Formula, Space group, System, Theory, Remark, Result
Ba2SrO3, Immm, "Dy on Sr's site, in the growth that favours it most", r²SCAN with HSE06 band edges, further charges may be stable, energy of formation for net charge +1 with the electron chemical potential at the VBM -3.10 eV; energy of formation for net charge 0 with the electron chemical potential at the VBM 0.43 eV
Cs4VS4, P42/nmc, -, r²SCAN+rVV10 shifted to the HSE06 gap, -, refractive index in the long-wavelength limit 1.94; ε∞ 3.76; optical constant n at 589 nm 2.06; optical anisotropy Δn in the long-wavelength limit 0.015; 589 nm birefringence 0.121; absorption threshold for vertical transitions at α = 1 μm⁻¹ 2.06 eV